Computed values

LAK predicts that Te (Pm-3m) has a cell volume (1 atom) of 33.97 Å³. r²SCANh gives Li2ZnGeO4 (Pmn2_1) a cell volume of 169.9 Å³ and a number of formula units Z of 2. GFN1-xTB (tight binding) gives InAl2P3 (P3m1) a cell volume of 138.6 Å³ and a number of formula units Z of 1. r2SCAN predicts that TaIr2 (P-1) has a cell volume of 92.34 Å³, a number of atoms in the cell of 6 and a volume per atom of 15.39 Å³. r²SCAN+SOC gives Zn4GaGe (Pmmm) a cell volume (Z = 1) of 95.09 Å³ and a volume per atom of 15.85 Å³. PET-OMat-S (machine-learned potential) predicts that HfMoN2 (P-6m2) has a cell volume (Z = 1) of 42.99 Å³. r2SCAN gives Na3VS4 (I-43m) a cell volume (Z = 2) of 347.0 Å³ and a volume per atom of 21.69 Å³. r²SCAN+U, at 300 K with vibrations predicts that Cr2SiO4 (Fddd) has a cell volume of 622.2 Å³ and a number of formula units Z of 8. PBEsol gives NaBr2Cl (P4/mmm) a cell volume of 125.9 Å³ and a number of atoms in the cell of 4. r²SCAN+rVV10 predicts that CePtCuGe2 (P4/nmm) has a cell volume of 182.5 Å³, a number of formula units Z of 2 and a volume per atom of 18.25 Å³. EAM (force field) predicts that PtPd3Ag2 (P2_1/m) has a cell volume (12 atoms) of 182.6 Å³. PBEsol predicts that RbKHgO2 (Cmcm) has a cell volume (Z = 4) of 453.5 Å³. PBEsol gives In3Si2Bi2 (C2/m) a cell volume of 366.1 Å³ and a number of formula units Z of 2. SevenNet-l3i5 (machine-learned potential) predicts that KSn4P3O12 (R3c) (remark: doubtful: this method may have relaxed the cell to another structure than the given one) has a cell volume (hexagonal axes) of 2222 Å³, a number of atoms in the cell of 120 and a volume per atom of 18.51 Å³. r2SCAN predicts that W7N8 (Cmmm) has a cell volume (Z = 2) of 344.7 Å³. r²SCAN+rVV10 gives Zn4(ClO4)(NO3)7 (P3) a cell volume (37 atoms) of 480.3 Å³. PBEsol predicts that MgRhIn2 (Cmcm) has a cell volume of 314.5 Å³, a number of formula units Z of 4 and a volume per atom of 19.65 Å³. GAM gives HfFeB4 (Cmmm) a cell volume (Z = 4) of 196.0 Å³. rev-vdW-DF2 predicts that TaMoSe4 (P-6m2) has a cell volume of 128.1 Å³ and a number of atoms in the cell of 6. PBE predicts that BeZn2S2Se (P3m1) has a cell volume (6 atoms) of 116.2 Å³ and a volume per atom of 19.36 Å³. r²SCAN+rVV10 gives Ag2CdGeTe3Se (P1) a cell volume (8 atoms) of 240.9 Å³. HSE06+D3 predicts that NaLiCO3 (P-62m) has a cell volume of 192.6 Å³ and a number of formula units Z of 3. MACE-MPA-0 (machine-learned potential) gives SnSi8C (R3m) a cell volume (hexagonal axes, Z = 3) of 593.7 Å³. r²SCAN+D3(BJ)-ATM gives MgCdSnS3 (Cm) a cell volume of 247.7 Å³ and a number of atoms in the cell of 12.